non-crystalline Si21B53N26 (at.%, mass density 2.115 g cm⁻³) by r2SCAN+rVV10 (remark: a learned potential made the glass) → S_vib at room temperature 1.27 k_B per atom, zero-point energy 114 meV atom⁻¹